Calculated properties

- Fr2NaRuF6 (space group Fm-3m): r²SCAN average Bader charge of Fr 0.94 e, average Bader charge of Na 0.92 e, average Bader charge of Ru 1.77 e, average Bader charge of F -0.76 e
- Mg2Fe3As (space group R-3m): r²SCAN average Bader charge of Mg 1.57 e, average Bader charge of Fe -0.61 e, average Bader charge of As -1.31 e
- Sr4Mg3 (space group I4/mmm): r²SCAN average Bader charge of Sr 0.91 e, average Bader charge of Mg -1.21 e
- C9H16O5S (space group P21): r2SCAN+rVV10 average Bader charge of C 0.43 e, average Bader charge of H 0.11 e, average Bader charge of O -1.14 e, average Bader charge of S 0.00 e